Calculated properties

Q: What does DFT-HSE06 give for tetragonal Ba₄Bi₂S (barium bismuth sulfide) (#139)?
A: The unit cell volume is 626.8 Å³ and the number of atoms in the cell is 14.

Task: estimate the optB86b-vdW result for orthorhombic Zr₄ON₃ (#65).
Answer: unit cell volume (Z = 2) 192.2 Å³

Q: What does r2SCAN+U give for trigonal Ac₃Ni₂GaO₉ (actinium nickel gallium oxide) (#164)?
A: The volume of the unit cell is 180.6 Å³, the number of formula units Z is 1 and the volume per atom is 12.04 Å³.

Q: What does DFT-PBEsol give for triclinic ZrTiSi₂N₄O₂ (#1)?
A: The cell volume V is 143.5 Å³, the number of formula units Z is 1 and the volume per atom is 14.35 Å³.

Task: estimate the DFT-r2SCAN result for trigonal PaHfW intermetallic (#156).
Answer: unit cell volume (3 atoms) 60.66 Å³ and volume per atom 20.22 Å³

Task: estimate the DFT-PBEsol result for Sr2Zn3CdO6 (C2).
Answer: volume of the unit cell 308.4 Å³ and number of formula units Z 2

Q: What does DFT-r2SCAN give for tetragonal SnCu₂ intermetallic (#139)?
A: The volume of the conventional unit cell is 93.08 Å³, the number of formula units Z is 2 and the volume per atom is 15.51 Å³.

Task: estimate the DFT-HSE06 result for rhombohedral LiScO₂ (lithium scandium oxide) (#166).
Answer: conventional cell volume (hexagonal axes, 12 atoms) 148.9 Å³ and volume per atom 12.41 Å³